First-principles data

PBE run on Ca4Cd2In2Te in I4/mmm, wavelength: 800, thickness: 10 finished: chroma C* = 5, solar absorptance α_s (flat surface) = 34 %, visible light transmittance of a 10 nm thick film = 36 %, spectral bandwidth of optical hyperbolicity = 0.44 eV
r²SCAN run on Ra2Pt in R-3m, wavelength: 633, thickness: 10 finished: chroma C* = 10, solar absorptance α_s (flat surface) = 56 %, visible light transmission (VLT) at 10 nm film thickness = 57 %, spectral bandwidth of optical hyperbolicity = 0.00 eV, reflectance difference between polarizations at 633 nm = 0 points
PBEsol run on ZrSb2 (zirconium diantimonide) in P4/nmm, wavelength: 633, thickness: 10 finished: chroma C* = 4, solar absorptance α_s (flat surface) = 44 %, visible light transmittance of a 10 nm thick film = 15 %, spectral bandwidth of optical hyperbolicity = 0.00 eV
PBE run on Ca2MgTl3 in P4/mmm, wavelength: 250, thickness: 10 finished: chroma C* = 7, solar absorptance α_s (flat surface) = 24 %, visible light transmittance of a 10 nm thick film = 33 %, spectral bandwidth of optical hyperbolicity = 0.00 eV
r²SCAN run on ThBeAlC2 in P3m1, wavelength: 633, thickness: 10 finished: chroma C* = 5, solar absorptance α_s (flat surface) = 58 %, visible light transmission (VLT) at 10 nm film thickness = 36 %, spectral bandwidth of optical hyperbolicity = 0.50 eV, reflectance difference between polarizations at 633 nm = 10 points